Formula, Symmetry, Method, Result
La2CuNiSb2, "P-6m2, #187", PBEsol+DMFT, electronic specific heat coefficient 14.292 mJ/(mol K²)
Ag2Mn3S6, C2/m, DFT-r2SCAN, convex hull distance ΔE_hull 14 meV atom⁻¹; crystal binding energy relative to isolated atoms 3.67 eV per atom; electronic density of states at the Fermi level N(EF) 0.15 per eV per atom; γ_bare 4.0 mJ/(mol K²); calculated density 4.60 g/cm^3